tetragonal Zn₂OS (#122), for T = 300 K | r2SCAN | a-axis phonon thermal conductivity κ_ph: 20 W/m-K | lattice thermal conductivity along the b axis: 20 W/m-K | κ_lat (c axis): 22 W/m-K
monoclinic BeSiAsP (#9), for T = 600 K | r2SCAN | κ_ph: 31 W/m-K | isotopically pure κ_ph: 31 W/m-K | lattice thermal conductivity including grain-boundary scattering (100 nm grains): 12 W/m-K | lattice thermal diffusivity α_L: 14 mm²/s | volumetric heat capacity at constant volume: 2.18 MJ/(m³ K) | mode-heat-capacity-weighted average anharmonic linewidth as a percentage of frequency: 0.73
monoclinic Mn₂VO₅ (#15), for T = 600 K | r²SCAN+U | κ_ph: 2.2 W/m-K | isotopically pure κ_ph: 2.2 W/m-K | lattice thermal conductivity including grain-boundary scattering (100 nm grains): 2.0 W/m-K | lattice thermal diffusivity α_L: 0.71 mm²/s | volumetric heat capacity at constant volume: 3.10 MJ/(m³ K) | mode-heat-capacity-weighted average anharmonic linewidth as a percentage of frequency: 7.5
hexagonal-diamond Ge (P63/mmc), at 600 K | r2SCAN | κ_ph: 23 W/m-K | isotopically pure κ_ph: 25 W/m-K | lattice thermal conductivity including grain-boundary scattering (100 nm grains): 11 W/m-K | lattice thermal diffusivity α_L: 13 mm²/s | volumetric heat capacity at constant volume: 1.78 MJ/(m³ K) | mode-heat-capacity-weighted average anharmonic linewidth as a percentage of frequency: 1.0
gamma-CoV2O6 (P-1), at 300 K | r²SCAN+U | κ_ph: 4.7 W/m-K | isotopically pure κ_ph: 4.7 W/m-K | lattice thermal conductivity including grain-boundary scattering (100 nm grains): 3.6 W/m-K | lattice thermal diffusivity α_L: 1.7 mm²/s | volumetric heat capacity at constant volume: 2.73 MJ/(m³ K) | mode-heat-capacity-weighted average anharmonic linewidth as a percentage of frequency: 1.9
triclinic Pr₂SiO₄(CN₂) (#2), for T = 300 K | r2SCAN | κ_ph: 2.4 W/m-K | isotopically pure κ_ph: 2.5 W/m-K | lattice thermal conductivity including grain-boundary scattering (100 nm grains): 2.0 W/m-K | lattice thermal diffusivity α_L: 1.2 mm²/s | volumetric heat capacity at constant volume: 2.11 MJ/(m³ K) | mode-heat-capacity-weighted average anharmonic linewidth as a percentage of frequency: 3.3
orthorhombic BaSm₂O₄ (#62), for T = 300 K | r2SCAN | a-axis phonon thermal conductivity κ_ph: 2.9 W/m-K | lattice thermal conductivity along the b axis: 6.2 W/m-K | κ_lat (c axis): 2.6 W/m-K
rhombohedral SrCaF₂ (#166), for T = 300 K | r2SCAN (remark: metallic, and in good metals electrons carry most of the heat; the lattice part leaves out scattering by electrons, so may be too high) | a-axis phonon thermal conductivity κ_ph: 4.4 W/m-K | lattice thermal conductivity along the b axis: 4.4 W/m-K | κ_lat (c axis): 4.6 W/m-K